First-principles data

Crystal; Symmetry; System; Functional; Vacuum work function [eV]
(010) Sr₅Ta₅O₁₇ surface; Pnnm; terminated by Sr over O; DFT (r2SCAN); 3.0
Cu4Co5Se8; P4/mmm; (101) surface; DFT (r2SCAN); 5.4
MoAl12; Im-3; (111) surface; DFT (r2SCAN); 4.3
MoIr2Co; I4/mmm; (100) surface, 5.7 Å film; DFT (PBEsol); 5.1